Calculated properties

* β-Ga<sub>2</sub>O<sub>3</sub>, complex of Al on the Ga site and an O vacancy: HSE06 metastable transition level above valence band (+1/0) 2.19 eV, metastable transition level below conduction band (+1/0) 1.99 eV